Computed values

chalcopyrite CuAlSe2 in I-42d; AMSET without the carriers' screening of phonons (r2SCAN's bands fitted to HSE06's, with spin-orbit coupling); ratio of POP to total scattering rate for holes in the pristine crystal at T = 600 K 98 %; ratio of the maximum p-type power factor along the best axis to the worst-axis power factor at the same carrier concentration (AMSET, 600 K) 1.1; p-type PF_max (AMSET, best axis, 600 K) 20.4 μW/(cm K²); hole conductivity σ_p from AMSET (10¹⁹ holes/cm³, 600 K) 22 S/cm; AMSET carrier mobility at a p-type doping level of 10¹⁹ cm⁻³ and T = 600 K 14 cm² V⁻¹ s⁻¹
Ag2ZnIn2S5 in Cm; AMSET without the carriers' screening of phonons (r2SCAN's bands fitted to HSE06's, with spin-orbit coupling); ratio of POP to total scattering rate for holes in the pristine crystal at T = 600 K 89 %; ratio of the maximum p-type power factor along the best axis to the worst-axis power factor at the same carrier concentration (AMSET, 600 K) 411.5; p-type PF_max (AMSET, best axis, 600 K) 10.8 μW/(cm K²); hole conductivity σ_p from AMSET (10¹⁹ holes/cm³, 600 K) 12 S/cm; AMSET carrier mobility at a p-type doping level of 10¹⁹ cm⁻³ and T = 600 K 8 cm² V⁻¹ s⁻¹
MgZrN2 in I41/amd; AMSET without the carriers' screening of phonons (r2SCAN's bands fitted to HSE06's, with spin-orbit coupling); ratio of POP to total scattering rate for holes in the pristine crystal at T = 600 K 98 %; ratio of the maximum p-type power factor along the best axis to the worst-axis power factor at the same carrier concentration (AMSET, 600 K) 1.9; p-type PF_max (AMSET, best axis, 600 K) 14.1 μW/(cm K²); hole conductivity σ_p from AMSET (10¹⁹ holes/cm³, 600 K) 28 S/cm; AMSET carrier mobility at a p-type doping level of 10¹⁹ cm⁻³ and T = 600 K 18 cm² V⁻¹ s⁻¹
orthorhombic Sb2S3; AMSET without the carriers' screening of phonons (r2SCAN's bands fitted to HSE06's, with spin-orbit coupling); ratio of POP to total scattering rate for holes in the pristine crystal at T = 600 K 95 %; ratio of the maximum p-type power factor along the best axis to the worst-axis power factor at the same carrier concentration (AMSET, 600 K) 4.2; p-type PF_max (AMSET, best axis, 600 K) 7.5 μW/(cm K²); hole conductivity σ_p from AMSET (10¹⁹ holes/cm³, 600 K) 6 S/cm; AMSET carrier mobility at a p-type doping level of 10¹⁹ cm⁻³ and T = 600 K 4 cm² V⁻¹ s⁻¹